First-principles data

Within r2SCAN, DyCu4Al8 (space group I4/mmm) is found to have an exothermicity of the F2 uptake reaction of 10.80 eV per molecule and a first-step gravimetric F2 capacity of 9.0 %.